{"formula": "orthorhombic Ti₃NiIr₂In₂Ga", "sg": "Amm2, no. 38", "xc": "DFT-r2SCAN", "zz component of the Ni electric-field-gradient tensor in its principal axis system [×10²¹ V/m²]": 0.89, "EFG asymmetry parameter η at the Ni site": 0.91, "abs(C_Q) for Ni [MHz]": 3.49, "maximum nickel nuclear quadrupole resonance (NQR) frequency [MHz]": 1.97, "zz component of the In electric-field-gradient tensor in its principal axis system [×10²¹ V/m²]": 8.63, "EFG asymmetry parameter η at the In site": 0.33}
{"formula": "rhombohedral InAl₃AsSb₃", "sg": "R3m, no. 160", "xc": "DFT-PBEsol", "lowest zone-center optical phonon frequency (negative if imaginary) [cm-1]": 49.87}
{"formula": "rhombohedral Ta₄Nb₃Co₆", "sg": "R3̄m, no. 166", "xc": "DFT-r2SCAN", "DOS at the Fermi level [per eV per atom]": 0.88}
{"formula": "NbN", "sg": "Fm-3m", "xc": "B3LYP", "E_form [eV/atom]": -0.93, "experimental value": "NbN (phase not stated): formation enthalpy = -56.2 kcal/mol (298 K)"}
{"formula": "triclinic C₁₀H₈Cl₂CoN₂", "sg": "P1̄, no. 2", "xc": "r2SCAN+rVV10", "net magnetization [μ_B/atom]": 0.13}
{"formula": "Ag7PS6", "sg": "P213", "xc": "DFT-r2SCAN", "ΔE_hull [meV/atom]": 0.0, "E_coh per atom [eV/atom]": 3.16, "ρ [g cm⁻³]": 5.72}
{"formula": "orthorhombic PtP₂O₆", "sg": "Pmna, no. 53", "case": "p-type transport", "xc": "r2SCAN + spin-orbit coupling", "remark": "The holes are so heavy that they may hop rather than move in bands, which the calculation assumes", "S at carrier concentration 1e+18 cm⁻³ and T = 300 K [μV/K]": 763, "S at carrier concentration 1e+19 cm⁻³ and T = 300 K [μV/K]": 564, "S at carrier concentration 1e+20 cm⁻³ and T = 300 K [μV/K]": 366, "S at carrier concentration 1e+21 cm⁻³ and T = 300 K [μV/K]": 169}
{"formula": "BaAgScSe3", "sg": "P21/m", "case": "Ag on Ba's site", "xc": "r2SCAN+rVV10 with HSE06 band edges", "trap level E_t − E_v (0/-) [eV]": 0.03, "trap depth E_c − E_t (0/-) [eV]": 1.39}
{"formula": "monoclinic BaSnS₃", "sg": "C2/c, no. 15", "xc": "r2SCAN+rVV10", "remark": "elastically unstable", "C11 [GPa]": 62.8, "C12 [GPa]": 30.0, "C13 [GPa]": 22.3, "C22 [GPa]": 77.0, "C23 [GPa]": 21.8, "C33 [GPa]": 114}
{"formula": "monoclinic Ba₂FeTeO₆", "sg": "C2/m, no. 12", "xc": "r2SCAN+U", "energy offset ΔE to the next same-spin valence band [eV]": 0.08}
{"formula": "saltonseaite (K3NaMnCl6)", "sg": "R-3c", "xc": "r2SCAN+U+rVV10", "average QTAIM atomic volume of K [Å3]": 20.6, "average QTAIM atomic volume of Na [Å3]": 9.5, "average QTAIM atomic volume of Mn [Å3]": 11.1, "average QTAIM atomic volume of Cl [Å3]": 32.8}
{"formula": "Nb2GaCl6", "sg": "C2/m", "xc": "r2SCAN+rVV10", "remark": "doubtful: a missing or small moment may come from starting with too little spin, or none", "calculated energy band gap [eV]": 0.00}
{"formula": "triclinic Co₃Ta₄Se₁₂", "sg": "P1̄, no. 2", "xc": "r2SCAN+rVV10", "exfoliation energy per unit area [meV/Å^2]": 21.7, "layer exfoliation energy (ΔE_exf) [meV/atom]": 70, "single-layer ionisation potential [eV]": 5.54}
{"formula": "Ag2ZnSnTe4", "sg": "I-4", "case": "Sn vacancy", "xc": "r2SCAN+rVV10 with HSE06 band edges", "remark": "further charges may be stable", "zero-phonon transition energy for hole capture by the q = -1 defect [eV]": 0.58, "classical nonradiative hole-trapping barrier (defect charge -1 before capture) [eV]": 0.03}
{"formula": "α-quartz GeO₂", "sg": "P3₁21, no. 152", "case": "Asᵢ migration, charge state +3", "xc": "DFT-HSE06", "barrier to migration in the [0 1 0] direction [eV]": 0.92}
{"formula": "tetragonal TbSF", "sg": "P4/nmm, no. 129", "xc": "DFT-r2SCAN", "remark": "4f levels left out", "∂E_g/∂p [meV/GPa]": -24.2, "calculated dE_g/d ln V [eV]": 2.84, "calculated rate of change of the minimum vertical gap with the natural logarithm of volume [eV]": 2.84, "bulk modulus (K) [GPa]": 117}
{"formula": "hexagonal Nb₂AlB₆", "sg": "P6/mmm, no. 191", "xc": "DFT-r2SCAN", "E_form [eV/atom]": -0.49}
{"formula": "tetragonal Mn₃GeC", "sg": "I4/mcm, no. 140", "xc": "DFT-r2SCAN", "zz component of the Ge electric-field-gradient tensor in its principal axis system [×10²¹ V/m²]": -8.05, "EFG asymmetry parameter η at the Ge site": 0.00, "abs(C_Q) for Ge [MHz]": 38.2, "maximum germanium nuclear quadrupole resonance (NQR) frequency [MHz]": 6.36, "zz component of the C electric-field-gradient tensor in its principal axis system [×10²¹ V/m²]": 0.63, "EFG asymmetry parameter η at the C site": 0.00}
{"formula": "Ru2CuAl3", "sg": "P3m1", "xc": "DFT-PBEsol", "resistivity–mean free path product in the basal plane [10⁻¹⁶ Ω m²]": 11.63, "Poisson's ratio (Hill)": 0.278, "longitudinal wave velocity of the polycrystalline aggregate [km s⁻¹]": 6.337, "transverse sound velocity v_t of the polycrystalline aggregate [km s⁻¹]": 3.515, "elastic-constant Debye temperature T_D [K]": 485.4}
{"formula": "monoclinic Cu₄Mg₂HfTiO₈", "sg": "C2, no. 5", "case": "gap: HSE06, wavelength: 589, thickness: 500", "xc": "r2SCAN with independent particles and HSE06's gap", "polarization anisotropy of the absorption onset [eV]": 0.00, "optical absorption coefficient α at 589 nm [per μm]": 0.00, "photovoltaic efficiency limit for an absorber thickness of 500 nm [%]": 5.2, "independent-particle electronic dielectric constant": 5.10, "Abbe's number": 8.4}
{"formula": "orthorhombic AlInSbBi", "sg": "Pmm2, no. 25", "case": "under biaxial strain of -1.6% in the (010) plane", "xc": "vdW-DF2", "remark": "without LO-TO splitting", "highest optical phonon frequency at Γ [cm-1]": 266}
{"formula": "cubic HfTi₃Rh₄As₄", "sg": "P4̄3m, no. 215", "xc": "PET-OMAD-S (machine-learned potential)", "average volume per atom [Å3/atom]": 16.9}
{"formula": "Fm-3m Au(100) on Im-3m Cr(100)", "xc": "r2SCAN+rVV10", "interface separation energy [J/m^2]": 3.71, "shortest nearest-neighbour distance across the interface [angstrom]": 2.76, "ΔΦ (Au relative to Cr) [eV]": 1.23}
{"formula": "chalcopyrite AgGaS₂", "case": "interstitial S, in the growth regime where the defect forms most readily", "xc": "r2SCAN with HSE06 band edges", "formation energy (E_F = E_g/2) [eV]": 1.65}